Simulation summary

ZrTe (101̄0) on a VN (100) substrate by r2SCAN+rVV10 -> ideal work of separation 0.59 J m-2, closest atomic contact across the interface 3.10 Å, Φ(ZrTe) − Φ(VN) 0.89 eV
I-43d Th3P4(110) on F-43m InP(110) by r2SCAN+rVV10 -> ideal work of separation 1.38 J m-2, closest atomic contact across the interface 2.15 Å, interfacial dipole energy -0.38 eV
NaI (100) on a Si (110) substrate, lattice match 3 by r2SCAN+rVV10 -> ideal work of separation 0.307 J m-2, closest atomic contact across the interface 2.62 Å, interfacial dipole energy -1.27 eV
CaTiO₃ (010) on a Na₂HgO₂ (001) substrate by r2SCAN+rVV10 -> ideal work of separation 0.75 J m-2, closest atomic contact across the interface 1.86 Å, interfacial dipole energy 2.11 eV
SrTiO₃ (110) on a Bi₂SiO₅ (110) substrate by r2SCAN+rVV10 -> ideal work of separation 1.14 J m-2, closest atomic contact across the interface 2.10 Å, interfacial dipole energy 0.950 eV
PdCu₃ (100) on a SrHfO₃ (010) substrate by r2SCAN+rVV10 (remark: this method failed a lab check: work of separation) -> ideal work of separation 1.45 J m-2
Cmce Ba2PdF6(100) on I4/mmm SnF4(001) by r2SCAN+rVV10 -> ideal work of separation 0.31 J m-2, closest atomic contact across the interface 2.64 Å, interfacial dipole energy -1.06 eV
CaF₂ (110) on an AgGaS₂ (110) substrate by r2SCAN+rVV10 -> ideal work of separation 0.661 J m-2, closest atomic contact across the interface 1.86 Å, interfacial dipole energy -2.13 eV
LiBr (100) on a CdGeAs₂ (100) substrate by r2SCAN+rVV10 -> ideal work of separation 0.226 J m-2, closest atomic contact across the interface 2.99 Å, interfacial dipole energy -0.232 eV
Sb₂Se₃ (100) on a Na₂S₅ (110) substrate by r2SCAN+rVV10 -> ideal work of separation 0.20 J m-2, closest atomic contact across the interface 2.84 Å, interfacial dipole energy 0.38 eV
Al (100) on a CoGa₃ (001) substrate, lattice match 3 by r2SCAN+rVV10 -> ideal work of separation 2.75 J m-2, closest atomic contact across the interface 2.35 Å, Φ(Al) − Φ(CoGa₃) -0.184 eV
bcc W (111) on an Ag₃AsS₄ (010) substrate by r2SCAN+rVV10 (remark: this method failed a lab check: work of separation) -> ideal work of separation 3.06 J m-2
KNbO₃ (010) on a GdGaO₃ (001) substrate by r2SCAN+rVV10 -> ideal work of separation 2.68 J m-2, closest atomic contact across the interface 1.97 Å, interfacial dipole energy 0.06 eV
SrN₂O₆ (111) on a hexagonal MoTe₂ (0001) substrate by r2SCAN+rVV10 -> ideal work of separation 0.196 J m-2, closest atomic contact across the interface 3.33 Å, interfacial dipole energy 0.0352 eV
P63/m Nb3Se4(11-20) on C2/m ZnV2O6(10-1) by r2SCAN+rVV10 (remark: this method failed a lab check: work of separation) -> ideal work of separation 0.95 J m-2
Ca₂SnO₄ (010) on a NaLuS₂ (0001) substrate by r2SCAN+rVV10 -> ideal work of separation 1.19 J m-2, closest atomic contact across the interface 2.25 Å, interfacial dipole energy 1.55 eV
Fm-3m Th(100) on P4/nmm PrOBr(001) by r2SCAN+rVV10 (remark: this method failed a lab check: work of separation) -> ideal work of separation 0.47 J m-2
cubic ZnS (110) on a MgTe (112̄0) substrate by r2SCAN+rVV10 -> ideal work of separation 0.346 J m-2, closest atomic contact across the interface 2.49 Å, interfacial dipole energy -0.0169 eV
MgBe₂N₂ (101̄1) on a Ge (100) substrate, lattice match 3 by r2SCAN+rVV10 -> ideal work of separation 0.516 J m-2, closest atomic contact across the interface 2.67 Å, interfacial dipole energy -0.920 eV
SiC (110) (F4̄3m) on a SnO₂ (110) substrate by r2SCAN+rVV10 -> ideal work of separation 2.16 J m-2, closest atomic contact across the interface 1.43 Å, interfacial dipole energy -0.800 eV
Mo(110) on VB(101) (CrB structure) by r2SCAN+rVV10 -> ideal work of separation 4.75 J m-2, work of adhesion Wad (at most 2γ_metal) 4.75 J m-2, angle of contact 66 degrees, metal–substrate distance 1.76 Å
Rb₂O (111) on a Ge₂Sb₂Te₅ (0001) substrate by r2SCAN+rVV10 -> ideal work of separation 0.33 J m-2, closest atomic contact across the interface 3.52 Å, interfacial dipole energy -2.43 eV
SiO₂ (101) (P4₃2₁2) on a Si (100) substrate by r2SCAN+rVV10 -> ideal work of separation 2.01 J m-2, closest atomic contact across the interface 1.68 Å, interfacial dipole energy 0.615 eV
cubic ZrO₂ (111) on a Sb₂TeSe₂ (0001) substrate by r2SCAN+rVV10 -> ideal work of separation 0.30 J m-2, closest atomic contact across the interface 3.27 Å